Simulation summary

compound & symmetry & method & result \\
\hline
Ag5Au4Cu2 & P2/m, monoclinic & r²SCAN & Vzz at the Cu nucleus 1.84 ×10²¹ V/m²; EFG asymmetry parameter η at the Cu site 0.51; Cu NQCC (absolute value) 9.80 MHz; highest pure quadrupole resonance frequency of copper 5.11 MHz \\
Ta3Si2N6 & P63/mmc & r²SCAN & heat of formation -1.24 eV atom⁻¹ \\